DFT results

Li2Fe2(PO4)(P2O7) [Cm] was studied in PBE+U, where its computed band gap equals 0.8 eV.
Within DFT (r2SCAN), NaClO₄ [P-43m] is found to have a formation energy of -0.6 eV/atom. Measurements on NaClO4 (Cmcm) find a formation enthalpy of -383.3 kJ/mol (298 K).
WBrCl2 [C2/c] was studied in r²SCAN+U+rVV10, where its density equals 5.83 g/cm³ and its energy above competing phases equals 88 meV/atom.
CsSnBr3 [P4/mbm] was studied in r²SCAN+rVV10, where its formation energy equals -1.4 eV/atom.
Ho₃Pd₄Si₄ [Immm] was studied in DFT-PBE, where its volume equals 18 Å³/atom.
KRh₂Ge₂ [I4/mmm] was studied in DFT (r2SCAN), where its formation energy equals -0.5 eV/atom.
Li₅CuSbAs [Pmma] was studied in r²SCAN+rVV10, where its density equals 3.61 g/cm³, its energy above competing phases equals 30 meV/atom and its cohesive energy equals 2.89 eV/atom.
Tl₄AgTe₂I [I4/mcm] was studied in HSE06 with spin-orbit coupling, where its band gap by HSE06 with spin-orbit coupling equals 0.08 eV, its inversion energy by HSE06 (negative if inverted) equals 0.08 eV and its topological band gap by HSE06 equals 0.00 eV.
Within DFT-PBEsol, antifluorite Be2B [Fm-3m] is found to have a density of 2.03 g/cm³ and a states at Fermi level of 0.25 per eV per atom. When it is measured, the density is 1.89 g/cm³ (theoretical density).
Th2SbTe [Fm-3m] was studied in DFT (r2SCAN), where its volume equals 29 Å³/atom.
ThNi [Cmcm] was studied in r²SCAN+rVV10, where its density equals 11.38 g/cm³, its energy above competing phases equals 7 meV/atom, its cohesive energy equals 6.00 eV/atom and its states at Fermi level equals 0.70 per eV per atom.
ordered SrTe₀.₇₅S₀.₂₅ [Pm-3m] was studied in DFT-PBEsol, where its density equals 4.668 g/cm³, its mean distance to the nearest neighbour equals 3.241 Å, its lattice constant a equals 6.481 Å, its mean distance from S to its 6 nearest neighbours equals 3.241 Å and its mean distance from Te to its 6 nearest neighbours equals 3.241 Å.
Within PBE+D3(BJ), a nanosheet of TiS₂ [P-3m1] (3-layer stack) is found to have a cleavage energy of 0.6 J/m2.
BaNi₂Ge₂ [I4/mmm] was studied in r²SCAN+rVV10, where its density equals 6.66 g/cm³, its energy above competing phases equals 30 meV/atom, its cohesive energy equals 4.53 eV/atom and its states at Fermi level equals 0.53 per eV per atom.
Within hybrid DFT (HSE06), Ar2K2PtS2 [Cmmm] is found to have a computed band gap of 1.9 eV.
Within DFT (r2SCAN), CaTi₂Se₄ [C2/m] is found to have a largest atomic moment of 0.81 μB, a magnetisation of 0.14 T, a size of the spin polarisation at Fermi level of 99 % and a lead of parallel spins over the best other order of 0.0 meV per magnetic atom.